formula & symmetry & case & method & remark & result \\
\hline
Ca2YC6 & C2/m, #12 & - & r²SCAN & - & magnetic moment 0.00 μB per atom \\
Bi25GaO39 & P1, #1 & - & r2SCAN+SOC & - & valence spin splitting 0.00 meV; valence spin splitting coefficient α 0.08 eV Å; conduction spin splitting 140 meV; conduction spin splitting coefficient α 0.60 eV Å \\
Fm-3m Al(111) on Fm-3m Pd(111), fit 2 & - & - & r2SCAN+rVV10 & - & work of separation 4.46 J/m²; shortest distance across 2.32 Å; contact potential -1.29 eV \\
CoHf(BO3)2 & R-3, #148 & - & HSE & - & theoretical band gap 4.99 eV \\
Fe3GaAs & P-6m2 & - & r²SCAN & - & electrons per atom (filled shells, As 4s) 1.7; band centre from the Fermi level (filled shells, As 4s) -11.75 eV; electrons per atom (filled shells, As 4p) 3.9; band centre from the Fermi level (filled shells, As 4p) -4.08 eV \\
I-4 ZnIn2Se4(100) on F-43m ZnSe(100), fit 2 & - & - & r2SCAN+rVV10 with HSE06 band edges & - & valence offset (film less substrate) -0.126 eV; conduction offset (film less substrate) -0.652 eV \\
Sb3AsS6 & P21/m & sheet, 1 layer & rVV10 & - & cleavage energy 0.55 J/m² \\
ordered Ga0.5Al0.5P & R-3m, #166 & - & SOGGA & - & volume 20.4 Å³ per atom \\
HgTlAt & P4/nmm, #129 & - & r2SCAN+rVV10 & - & formation energy -0.36 eV per atom \\
Ta3W2Ru & P4/mmm, #123 & - & HSE & - & lowest optical phonon at the zone centre (negative if imaginary) 78.39 cm⁻¹ \\
K2MnVCl6 & P2_1/c, #14 & - & r2SCAN+U & - & magnetic moment 0.80 μB per atom \\
Cs2TlYBr6 & P21/c & - & r2SCAN+rVV10 & - & field gradient Vzz (Cs) -2.55 ×10²¹ V/m²; field gradient's asymmetry (Cs) 0.77; quadrupole coupling size (Cs) 0.212 MHz; highest NQR line (Cs) 0.042 MHz; field gradient Vzz (Tl) 2.82 ×10²¹ V/m²; field gradient's asymmetry (Tl) 0.78 \\
Cs2PdAs2 & Cmcm, #63 & - & r2SCAN+rVV10 & - & formation energy -0.66 eV per atom \\
UCu4Au & F-43m, #216 & - & r²SCAN & - & states at Fermi level with spin-orbit coupling 0.66 per eV per atom \\
BaPtBi & P-6m2, #187 & - & r2SCAN+rVV10 & - & field gradient Vzz (Ba) -4.51 ×10²¹ V/m²; field gradient's asymmetry (Ba) 0.00; quadrupole coupling size (Ba) 25.7 MHz; highest NQR line (Ba) 12.9 MHz; field gradient Vzz (Bi) -26.2 ×10²¹ V/m²; field gradient's asymmetry (Bi) 0.00 \\
fcc LaH3 & - & p-type carriers & r2SCAN+SOC & The undoped crystal's own electrons and holes change the coefficient by 10 μV/K or more up to 10¹⁸ per cm³ at 300 K, up to 10¹⁹ at 600 K and up to 10²⁰ at 900 K, and the second set's often at heavier doping and lower temperature too. Those values hang on the gap, and on giving electrons and holes the same relaxation time. r2SCAN usually makes a gap too narrow. HSE06 gives these bands a gap of 0.21 eV & highest power factor over relaxation time (300 K) 1.9 ×10¹⁰ W/(m K² s); highest power factor over relaxation time (600 K) 4.7 ×10¹⁰ W/(m K² s); highest power factor over relaxation time (900 K) 8.2 ×10¹⁰ W/(m K² s) \\